Calculations on Ag2TcCl6 [R-3] with r²SCAN+rVV10 yield a distance to the next valence band of its spin of 0.00 eV.

Calculations on Cl4 Mn1 Rb1 Tl1 [P21/m, no. 11] with r²SCAN+U+rVV10 yield a distance to the next valence band of its spin of 0.00 eV.

With r2SCAN, we obtain for Se1 V1 [P63/mmc, no. 194] a distance to the next valence band of its spin of 0.00 eV.

With r²SCAN+U, we obtain for Al1 Co1 F6 Fr1 [Imma, no. 74] a distance to the next valence band of its spin of 0.11 eV.

Calculations on Eu1 F6 Na3 [R-3, no. 148] with r2SCAN yield a distance to the next valence band of its spin of 0.00 eV and a distance to the valence top of the other spin of 1.87 eV.

Calculations on Cr5 O8 Rb1 [C2/m, no. 12] with r²SCAN+U yield a distance to the next valence band of its spin of 0.09 eV.

Calculations on Ac1 Np1 Rb2 Te4 [P2/m, no. 10] with r²SCAN+rVV10 yield a distance to the next valence band of its spin of 0.21 eV.

With r²SCAN+U, we obtain for Ca1 Ni1 O6 Sr1 W1 [Pc, no. 7] a distance to the next valence band of its spin of 0.00 eV.

Calculations on Cl5 In1 U1 [C2/c, no. 15] with r²SCAN+U yield a distance to the next valence band of its spin of 0.06 eV.

Calculations on Li4Fe2SiO7 [P-1] with r²SCAN+U yield a distance to the next valence band of its spin of 0.13 eV.

Calculations on Na2 Pa1 Sb2 Se6 [C2/m, no. 12] with r²SCAN+rVV10 yield a distance to the next valence band of its spin of 1.00 eV and a distance to the valence top of the other spin of 1.00 eV.

Calculations on Sm2Tc2O7 [Fd-3m] with r2SCAN yield a distance to the next valence band of its spin of 0.00 eV.

With r2SCAN, we obtain for Sr2PtNpO6 [C2/m] a distance to the next valence band of its spin of 0.14 eV.

Calculations on Ba2 Ni1 O6 Te1 [Fm-3m, no. 225] with r²SCAN+U yield a distance to the next valence band of its spin of 0.00 eV.

Calculations on F11 Ni6 O1 [Cm, no. 8] with r²SCAN+U yield a distance to the next valence band of its spin of 0.17 eV.

Calculations on VP4O12 [C2/c] with r²SCAN+U yield a distance to the next valence band of its spin of 0.14 eV.